Calculated properties

CuBSeS (space group Cc) / r²SCAN / Fröhlich α for holes: 0.18 / Frohlich parameter (electron): 0.16
ordered Ga0.5Al0.5Sb (space group I-42d) / r²SCAN / Fröhlich α for holes: 0.090 / Frohlich parameter (electron): 0.068